Calculations on the H interstitial (H_i) in GaPoBr (space group #14) with r2SCAN+rVV10 with HSE06 band edges yield a zero phonon line (electron capture at charge 0) of 1.38 eV, a relaxation energy (electron capture at charge 0) of 0.41 eV, a mean phonon energy (electron capture at charge 0) of 36 meV, a classical barrier to nonradiative capture (electron capture at charge 0) of 0.57 eV, an emission peak if radiative (electron capture at charge 0) of 0.97 eV and an emission width at 300 K (electron capture at charge 0) of 0.37 eV.

With r2SCAN+rVV10 with HSE06 band edges, we obtain for a vacant In site (Va_In) in luzonite-type In0.75Ga0.25As (space group #215) (remark: further charges may be stable) a zero phonon line (hole capture at charge -3) of 0.40 eV, a relaxation energy (hole capture at charge -3) of 0.07 eV, an emission peak if radiative (hole capture at charge -3) of 0.33 eV and an emission width at 300 K (hole capture at charge -3) of 0.14 eV.

Calculations on a Cr substitutional on Zn (Cr_Zn) in ordered ZnTe0.5S0.5 (space group #8) (Wyck. 2a, frac. coords. 0 0 0) with r2SCAN with HSE06 band edges yield a zero phonon line (hole capture at charge -1) of 1.50 eV, a relaxation energy (hole capture at charge -1) of 0.21 eV, a mean phonon energy (hole capture at charge -1) of 27 meV, a lower bound on the Huang Rhys factor (hole capture at charge -1) of 7.7, a classical barrier to nonradiative capture (hole capture at charge -1) of 1.96 eV and an emission peak if radiative (hole capture at charge -1) of 1.29 eV.

With r2SCAN with HSE06 band edges, we obtain for interstitial Ti (Ti_i) in ordered Zr0.5Ti0.5O2 (space group #13) (remark: further charges may be stable) a zero phonon line (hole capture at charge +3) of 3.21 eV, a relaxation energy (hole capture at charge +3) of 0.78 eV, a mean phonon energy (hole capture at charge +3) of 74 meV, a lower bound on the Huang Rhys factor (hole capture at charge +3) of 10.6, a classical barrier to nonradiative capture (hole capture at charge +3) of 1.90 eV and an emission peak if radiative (hole capture at charge +3) of 2.43 eV.

With r2SCAN with HSE06 band edges, we obtain for Ni on Lu's site in NaLuS2 (space group R-3m) a zero phonon line (electron capture at charge 0) of 2.33 eV, a relaxation energy (electron capture at charge 0) of 0.76 eV, a mean phonon energy (electron capture at charge 0) of 28 meV, a lower bound on the Huang Rhys factor (electron capture at charge 0) of 26.8, a classical barrier to nonradiative capture (electron capture at charge 0) of 0.82 eV and an emission peak if radiative (electron capture at charge 0) of 1.57 eV.

Calculations on a Ga substitutional on Sb (Ga_Sb) in orthorhombic Sb2Se3 (direct coordinates 0.36 0.25 0.96, Wyckoff symbol 4c) with r2SCAN+rVV10 with HSE06 band edges (remark: further charges may be stable) yield a zero phonon line (hole capture at charge -2) of 1.05 eV, a relaxation energy (hole capture at charge -2) of 0.54 eV, a mean phonon energy (hole capture at charge -2) of 12 meV, a lower bound on the Huang Rhys factor (hole capture at charge -2) of 46.7, a classical barrier to nonradiative capture (hole capture at charge -2) of 0.12 eV and an emission peak if radiative (hole capture at charge -2) of 0.50 eV.

Calculations on Mo on Nb's site in Nb2O2(Se2O5)(SeO3)2 (space group Pc) (site 2a at 0 0.0 0) with r2SCAN with HSE06 band edges yield a zero phonon line (hole capture at charge 0) of 2.06 eV, a relaxation energy (hole capture at charge 0) of 0.86 eV, a mean phonon energy (hole capture at charge 0) of 86 meV, a lower bound on the Huang Rhys factor (hole capture at charge 0) of 10.0, a classical barrier to nonradiative capture (hole capture at charge 0) of 0.41 eV and an emission peak if radiative (hole capture at charge 0) of 1.20 eV.

With r2SCAN+rVV10 with HSE06 band edges, we obtain for the N interstitial (N_i) in cubic InP (space group #216) a zero phonon line (electron capture at charge +1) of 0.78 eV and a relaxation energy (electron capture at charge +1) of 0.48 eV.

With r2SCAN with HSE06 band edges, we obtain for a B substitutional on Si (B_Si) in sinoite (Si2ON2) (remark: further charges may be stable) a zero phonon line (electron capture at charge 0) of 4.92 eV, a relaxation energy (electron capture at charge 0) of 0.99 eV, a mean phonon energy (electron capture at charge 0) of 103 meV, a lower bound on the Huang Rhys factor (electron capture at charge 0) of 9.6, a classical barrier to nonradiative capture (electron capture at charge 0) of 3.91 eV and an emission peak if radiative (electron capture at charge 0) of 3.93 eV.

With r2SCAN with HSE06 band edges, we obtain for interstitial Bi in Bi2Mo3O12 (space group P21/c) (remark: further charges may be stable) a zero phonon line (hole capture at charge +2) of 2.70 eV, a relaxation energy (hole capture at charge +2) of 0.84 eV, a mean phonon energy (hole capture at charge +2) of 77 meV, a lower bound on the Huang Rhys factor (hole capture at charge +2) of 11.0, a classical barrier to nonradiative capture (hole capture at charge +2) of 1.03 eV and an emission peak if radiative (hole capture at charge +2) of 1.86 eV.

Calculations on an O substitutional on Sb (O_Sb) in Hf2ZrPt4Sb4 (space group #121) (direct coordinates 0 0.5 0, Wyckoff symbol 4c) with r2SCAN with HSE06 band edges (remark: further charges may be stable) yield a zero phonon line (electron capture at charge 0) of 0.79 eV, a relaxation energy (electron capture at charge 0) of 0.05 eV, an emission peak if radiative (electron capture at charge 0) of 0.74 eV and an emission width at 300 K (electron capture at charge 0) of 0.11 eV.

With r2SCAN with HSE06 band edges, we obtain for N on O's site in NdGa3(BO3)4 (space group R32) (site 9e at 0.59 0 0.5) (remark: further charges may be stable) a zero phonon line (electron capture at charge 0) of 4.30 eV, a relaxation energy (electron capture at charge 0) of 1.37 eV, a mean phonon energy (electron capture at charge 0) of 84 meV, a lower bound on the Huang Rhys factor (electron capture at charge 0) of 16.3, a classical barrier to nonradiative capture (electron capture at charge 0) of 1.57 eV and an emission peak if radiative (electron capture at charge 0) of 2.93 eV.

With r2SCAN with HSE06 band edges, we obtain for Cu on Zn's site in smithsonite (ZnCO3) (space group R-3c) a zero phonon line (hole capture at charge -1) of 3.42 eV, a relaxation energy (hole capture at charge -1) of 0.95 eV, a mean phonon energy (hole capture at charge -1) of 89 meV, a lower bound on the Huang Rhys factor (hole capture at charge -1) of 10.6, a classical barrier to nonradiative capture (hole capture at charge -1) of 1.61 eV and an emission peak if radiative (hole capture at charge -1) of 2.47 eV.

Calculations on interstitial Y in T-YTaO4 (space group I41/a) with r2SCAN with HSE06 band edges (remark: further charges may be stable) yield a zero phonon line (hole capture at charge +2) of 3.99 eV, a relaxation energy (hole capture at charge +2) of 0.62 eV, a mean phonon energy (hole capture at charge +2) of 63 meV, a classical barrier to nonradiative capture (hole capture at charge +2) of 4.58 eV, an emission peak if radiative (hole capture at charge +2) of 3.37 eV and an emission width at 300 K (hole capture at charge +2) of 0.51 eV.

With r2SCAN with HSE06 band edges, we obtain for a vacant Sb site (Va_Sb) in IrSbTe (space group #198) (remark: further charges may be stable) a zero phonon line (electron capture at charge +1) of 0.65 eV, a relaxation energy (electron capture at charge +1) of 0.05 eV, an emission peak if radiative (electron capture at charge +1) of 0.60 eV and an emission width at 300 K (electron capture at charge +1) of 0.12 eV.

Calculations on a Te substitutional on I (Te_I) in HfI4 (space group #15) (8f lattice site located at 0.17, 0.12, 0.37) with r2SCAN+rVV10 with HSE06 band edges yield a zero phonon line (electron capture at charge 0) of 1.60 eV, a relaxation energy (electron capture at charge 0) of 0.55 eV, a mean phonon energy (electron capture at charge 0) of 15 meV, a lower bound on the Huang Rhys factor (electron capture at charge 0) of 37.3, a classical barrier to nonradiative capture (electron capture at charge 0) of 0.51 eV and an emission peak if radiative (electron capture at charge 0) of 1.05 eV.